First-principles data

IrSn [R-3m] was studied in optB88-vdW, where its density of states within about 0.2 eV of the Fermi level equals 0.596 states/eV per atom, its mean Fermi velocity equals 5.515 10⁵ m/s, its shear modulus (Hill average) equals 45.05 GPa, its Young's modulus (Hill average) equals 123.3 GPa, its Poisson's ratio (Hill average) equals 0.369 and its longitudinal speed of sound in a polycrystal equals 3.947 km/s.